Computed values

According to r²SCAN+rVV10, β-silicon nitride-structured Si$_3$N$_4$(10−10) covered by Zn(0001) (remark: this method failed its lab check) has a work of separation of 1.56 J m-2, an adhesion energy W$_{ad}$ (capped at twice the metal's surface energy) of 1.15 J m-2 and an angle of contact of 0 deg.